According to r²SCAN+rVV10, the (001) surface of VTcN4H4 (space group Pbcm) has a surface energy of 0.23 J/m².
According to r2SCAN meta-GGA, the (111) surface of Heusler ScPd2Al (space group Fm-3m) (ending in half a plane of Al over Pd) has a surface energy of 1.73 J/m².
According to PBEsol+SOC, a (010)-oriented FeBi₂F₈ surface (space group C2/m, monoclinic) (3.7 Å thin film) (remark: doubtful: it includes the strain energy of another functional's geometry) has a surface energy of 0.34 J/m².
According to DFT (PBEsol), a (001)-oriented LaPb surface (space group I4₁/amd, tetragonal) (16.6 Å thin film) has a surface energy of 0.62 J/m².
According to r²SCAN+rVV10, a (10-13)-oriented WMoTe₄ surface (space group P-6m2, hexagonal) (remark: may be polar) has a surface energy of 0.84 J/m².
At the r²SCAN+rVV10 level, a (501)-oriented Cu₂ZnIn₂S₅ surface (space group C222, orthorhombic) shows a surface energy of 0.77 J/m².
According to r2SCAN meta-GGA, a (0001)-oriented NaLaYAl₇C₇ surface (space group P3m1, trigonal) has a surface energy of 0.71 J/m².
At the r²SCAN+rVV10 level, a (110)-oriented Ba₂TiGeO₆ surface (space group Pm-3m, cubic) shows a surface energy of 1.44 J/m².
At the r2SCAN meta-GGA level, a (21-31)-oriented IrB surface (space group P-6m2, hexagonal) shows a surface energy of 2.06 J/m².
At the vdW-DF3-opt1 level, the (001) surface of RhSb (space group Pnma) (6.3 Å film) (remark: doubtful: it includes the strain energy of another functional's geometry) shows a surface energy of 1.16 J/m².
At the r2SCAN meta-GGA level, a (2-1-12)-oriented NiCoAsO₆ surface (space group P-31c, trigonal) (terminated by a half layer of NiO₂, with 2 O beneath) shows a surface energy of 1.14 J/m².
According to DFT (PBEsol), a (211)-oriented Rh₂TaGa surface (space group Fm-3m, cubic) has a surface energy of 1.78 J/m².
According to r2SCAN meta-GGA, the (110) surface of CuTe2 (space group Pa-3) (ending in half a plane of Te over CuTe, Te and CuTe) has a surface energy of 0.28 J/m².
At the vdW-DF3-opt2 level, the (101) surface of AgBiF4 (space group P4/mmm) (9.8 Å film) (remark: doubtful: it includes the strain energy of another functional's geometry) shows a surface energy of 0.41 J/m².
At the r²SCAN+rVV10 level, a (100)-oriented Ba₂BiInS₅ surface (space group Cmc2₁, orthorhombic) (Ba₂BiInS₅-terminated, with Ba₂BiInS₅ beneath) shows a surface energy of 0.81 J/m².
At the r2SCAN meta-GGA level, a (0001)-oriented WMo₂O₈ surface (space group P-3m1, trigonal) shows a surface energy of 0.18 J/m².